Simulation summary

HfTaZr (I4mm) / RPA@r2SCAN (remark: doubtful: it includes the strain energy of another functional's geometry) / energy of formation: 0.18 eV/atom
CsNaMg2As2 (P4mm) / r2SCAN+rVV10 / energy of formation: -0.78 eV/atom
O$_6$SiW$_2$ (C2/m) / r2SCAN+rVV10 / energy of formation: -2.38 eV/atom
Br$_8$CeRb$_2$Sr (P2/m) / r2SCAN+rVV10 / energy of formation: -1.95 eV/atom
In2Te (P-3m1) / HSE06+D3 / energy of formation: -0.21 eV/atom; vs measured: In2Te (phase not stated): formation enthalpy -19.1 kcal/mol (298 K)
ILiNi$_2$O$_6$ (R3) / WC (remark: doubtful: it includes the strain energy of another functional's geometry) / energy of formation: -0.64 eV/atom
cesium trifluoride (CsF$_3$) (I4/mcm) / r²SCAN / energy of formation: -1.56 eV/atom
C$_7$W$_2$Y$_5$ (Cmmm) / r²SCAN / energy of formation: -0.48 eV/atom
La$_2$NiRh$_3$ (R$\bar{3}$m) / PBEsol / energy of formation: -0.62 eV/atom
CuNbTi$_2$ (Fm$\bar{3}$m) / AM05 / energy of formation: 0.01 eV/atom
Al$_2$AsInN$_2$ (P3m1) / LAK (remark: doubtful: it includes the strain energy of another functional's geometry) / energy of formation: -0.80 eV/atom
Nb$_2$O$_6$Rh (P4$_2$/mnm) / r²SCAN / energy of formation: -2.33 eV/atom
BaSr8Ca3 (P-31m) / r²SCAN / energy of formation: 0.01 eV/atom
MgRu2P2 (I4/mmm) / r²SCAN / energy of formation: -0.72 eV/atom
C$_{16}$H$_{18}$N$_2$O (P$\bar{1}$) / r2SCAN+rVV10 / energy of formation: -0.10 eV/atom
GeIn$_4$Sb$_2$Te (I$\bar{4}$2m) / r2SCAN+rVV10 / energy of formation: -0.20 eV/atom
La4Se3S3 (Pmc21) / r²SCAN / energy of formation: -2.44 eV/atom
CaMnO$_6$Si$_2$ (R$\bar{3}$) / PBEsol / energy of formation: -2.35 eV/atom; vs measured: CaMnO6Si2 (clinopyroxene, C2/c): formation enthalpy -2947.2 kJ/mol (298 K)
As$_3$Ga$_5$InSb$_3$ (P3m1) / r²SCAN / energy of formation: -0.29 eV/atom
C$_{13}$H$_{18}$N$_2$O$_7$ (P1) / r2SCAN+rVV10 / energy of formation: -0.41 eV/atom
MgNa$_2$Se$_4$Sn (I$\bar{4}$) / PET-OMAD-S (machine-learned potential) (remark: doubtful: it relaxed to a cell whose proportions differ from the given one's by over 8%) / energy of formation: -0.86 eV/atom
MgTa2Ti (P4/mmm) / optB88-vdW / energy of formation: 0.17 eV/atom
Cl$_6$CsNp$_2$ (C2/m) / r2SCAN+rVV10 / energy of formation: -2.28 eV/atom
C$_3$NbSiW (P3m1) / PBEsol / energy of formation: 0.25 eV/atom